| Compound | Symmetry | System | Functional | Result |
|---|---|---|---|---|
| HgSeSn | P3m1 | (10-10)-oriented surface, terminated by Se over Sn | r²SCAN+rVV10 | E_vac − EF 5.1 eV |
| Cl₂I₂PdRb₂ | Pmm2 | - | r²SCAN+rVV10 | calculated minimum direct band gap 1.23 eV; calculated Eg^SOC 1.05 eV |
| FeO₆Sr₂Ta | P2₁/c | temperature: 600 K | r²SCAN+U | force from third-order IFCs as % of that from second-order IFCs at classical thermal displacements 20; percentage contribution of four-phonon processes to the scattering of heat-carrying phonons 23; percent of lattice heat conduction due to interband phonon tunneling 42 |
| CdF₆Pb | R-3 | using the ZnPbF₆ cell parameters | DFT (r2SCAN) | lowest ω_opt(Γ) (< 0 if imaginary) 81.03 cm⁻¹; average ε∞ 2.656; directionally averaged long-wavelength refractive index 1.630; optical anisotropy Δn (ne − no) 0.005 |